r²SCAN+rVV10 run on NdH₂Br in R3̄m, No. 166 finished: volume of the conventional unit cell (hexagonal axes) = 416.2 Å³, number of formula units Z = 6
DFT-PBE run on OsAl2 in I4/mmm finished: cell volume V = 84.48 Å³, number of atoms in the cell = 6
MACE-MPA-0+D3(BJ) (machine-learned potential) run on In₂PN in P4̄m2, No. 115 finished: unit-cell volume = 79.40 Å³, number of formula units Z = 1, volume per atom = 19.85 Å³
SevenNet-l3i5 (machine-learned potential) run on PtNiSi₂ in P4mm, No. 99 (remark: doubtful: it relaxed to a cell whose proportions differ from the given one's by over 8%) finished: volume of the unit cell (4 atoms) = 52.17 Å³
DFT-r2SCAN run on MgInSn₆ in P4/mmm, No. 123 finished: unit cell volume = 210.5 Å³, number of formula units Z = 1
DFT-PBEsol run on HfMoO₄ in Cmmm, No. 65 finished: unit-cell volume (12 atoms) = 142.8 Å³
GFN1-xTB (tight binding) run on Sn₂Ge₃Si₇ in Cm, No. 8 finished: unit cell volume (24 atoms) = 573.3 Å³
SevenNet-l3i5 (machine-learned potential) run on CaFe₂B₂ in I4/mmm, No. 139 finished: unit cell volume = 132.1 Å³, number of atoms in the cell = 10, volume per atom = 13.21 Å³
DFT-r2SCAN run on Ca2FePdN in P4/mmm finished: volume of the conventional unit cell = 90.55 Å³, number of formula units Z = 1, volume per atom = 18.11 Å³
DFT-r2SCAN run on TiPt₆Zn₅ in C2/m, No. 12 finished: volume of the unit cell (24 atoms) = 344.9 Å³
r²SCAN+rVV10 run on Cs₂FeSbSe₄ in P1̄, No. 2 finished: volume of the conventional unit cell (16 atoms) = 555.2 Å³, volume per atom = 34.70 Å³
DFT-r2SCAN run on GdOCl in P-6m2 finished: unit cell volume (Z = 1) = 56.13 Å³
DFT (LDA) run on Pt₃Ag₂Cu in P3̄m1, No. 164 finished: unit cell volume (Z = 1) = 86.94 Å³
r²SCAN+U run on Fe4B6O13 in I-42m finished: cell volume V (Z = 2) = 428.3 Å³
rev-vdW-DF2 run on Ag2TeBr6 in R-3 finished: conventional cell volume (hexagonal axes, 27 atoms) = 786.8 Å³, volume per atom = 29.14 Å³
DFT (LDA) run on orthorhombic SiS2 in Ibam (remark: doubtful: it relaxed to a cell whose proportions differ from the given one's by over 8%) finished: unit-cell volume (Z = 4) = 267.7 Å³
r²SCAN+rVV10 run on Cd₅TeS₄ in R3m, No. 160 finished: cell volume V (hexagonal axes) = 802.8 Å³, number of formula units Z = 3
WC run on In₂AlGaP₄ in Pm, No. 6 finished: unit cell volume = 184.9 Å³, number of atoms in the cell = 8
r²SCANh+SOC run on Cs₂ThPbSeS₃ in Pm, No. 6 finished: volume of the unit cell = 264.8 Å³, number of formula units Z = 1
DFT-r2SCAN run on Ti₃Ta₂NbMn₃Ru₃ in Cmm2, No. 35 finished: volume of the unit cell (24 atoms) = 344.1 Å³, volume per atom = 14.34 Å³
DFT-PBE run on CdZnO₂ in R3m, No. 160 finished: volume of the conventional unit cell (hexagonal axes) = 174.4 Å³, number of formula units Z = 3
DFT-r2SCAN run on Lu₃Pt₄Si₄ in Immm, No. 71 finished: unit cell volume (Z = 2) = 390.5 Å³, volume per atom = 17.75 Å³
PET-OMAD-S+D3(BJ) (machine-learned potential) run on InSc₂Al₃N₆ in Amm2, No. 38 finished: conventional cell volume (24 atoms) = 237.4 Å³, volume per atom = 9.890 Å³
MACE-MPA-0 (machine-learned potential) run on MgMnSi in P4/nmm finished: volume of the unit cell (6 atoms) = 94.27 Å³
DFT-r2SCAN run on Sc₃CoAg₂ in Cmmm, No. 65 finished: unit cell volume (Z = 4) = 437.4 Å³
DFT-PBEsol run on Ca4H3F5 in Pm finished: cell volume V (Z = 1) = 142.2 Å³
SevenNet-0+D3(BJ) (machine-learned potential) run on LuNbO₄ (lutetium niobate) in P2₁, No. 4 finished: cell volume V (12 atoms) = 140.3 Å³, volume per atom = 11.69 Å³
DFT-r2SCAN run on Cu3Au-type Ni₃Mn finished: unit cell volume (4 atoms) = 44.79 Å³, volume per atom = 11.20 Å³
DFT-r2SCAN run on TiCuSn₄ in P4/mcc, No. 124 finished: volume of the conventional unit cell (12 atoms) = 252.6 Å³
PET-MAD-S 1.6 (machine-learned potential) run on BaAl₂HfO₆ in P4/mmm, No. 123 finished: volume of the conventional unit cell = 104.0 Å³, number of formula units Z = 1
r²SCAN+U run on Li₄Ni₃W₂O₁₁ in P1, No. 1 finished: unit-cell volume = 196.6 Å³, number of atoms in the cell = 20
DFT-r2SCAN run on Rb₂Ni₂US₄ in C2/m, No. 12 finished: cell volume V = 412.4 Å³, number of formula units Z = 2